- K2Mo2O7 in P-1, (010) surface, ending in 2 O over K: r²SCAN theoretical surface band gap 3.49 eV
- Ca2Cu3Ge5 in Ibam: r²SCAN bare intraband plasma frequency ħω_p 4.13 eV, smallest eigenvalue of the unscreened plasma frequency tensor 2.64 eV, lowest plasmon energy ħω_pl 14.76 eV, solar absorptance αs (opaque) 41 %, VLT (10 nm film) 23 %, width of the energy range where the principal components of Re ε differ in sign 0.02 eV
- orthorhombic Sn₂CoO₅ in #63, at 600 K: r2SCAN+U κL ∥ a (within one 100 nm grain) 2.7 W/(m K), lattice thermal conductivity along the b axis within a single 100 nm grain 2.5 W/(m K), κL ∥ c (within one 100 nm grain) 2.9 W/(m K)
- MgGaAl6 in Amm2: r²SCAN width of the energy range where the principal components of Re ε differ in sign 0.00 eV, average interband ε₂ between 800 and 2500 nm 82
- cubic Fe₄VSc in #216, neutral Fe vacancy (Vac_{Fe}), 24-atom cell, from the pure elements: SevenNet-l3i5 (machine-learned potential) E_form 1.36 eV
- CrMoC2 in P-6m2: MACE-MPA-0 (machine-learned potential) Hill-averaged shear modulus GH 141.8 GPa, Young's modulus E in the Hill approximation 371.9 GPa, single-crystal elastic constant C11 515.9 GPa, single-crystal elastic constant C12 223.3 GPa, single-crystal elastic constant C13 213.7 GPa, single-crystal elastic constant C33 630.1 GPa
- tetragonal GaNi₅Te₂ in #139: r2SCAN+rVV10 imaginary part of the interband dielectric function at 0.5 eV 38, imaginary part of the interband dielectric function at 0.75 eV 34, imaginary part of the interband dielectric function at 1 eV 24, imaginary part of the interband dielectric function at 1.25 eV 35, imaginary part of the interband dielectric function at 1.5 eV 36, imaginary part of the interband dielectric function at 2 eV 24
- trigonal Ga₂InAgBr₈ in #147: r2SCAN+rVV10 Ga–Br nearest-neighbor distance 2.33 Å, Ag–Br nearest-neighbor distance 2.83 Å, In–Br nearest-neighbor distance 3.78 Å
- TaRuRhAl in F-43m: r²SCAN reflectance at 450 nm 45 %, reflectance at 550 nm 47 %, reflectance at 633 nm 46 %, reflectance at 650 nm 46 %
- germanium dioxide (101̄1) [P3₁21] deposited on aluminum antimonide (110) [F4̄3m]: r2SCAN+rVV10 with HSE06 band edges valence band offset (film relative to the substrate) -3.60 eV, conduction band offset (film relative to the substrate) 0.28 eV
- orthorhombic MgSiN₂ in #33, conduction electrons: PBEsol on HSE06 bands phonon cutoff energy 129 meV
- WMoSi4 in C2/m: r²SCAN theoretical band gap including spin-orbit coupling 0.00 eV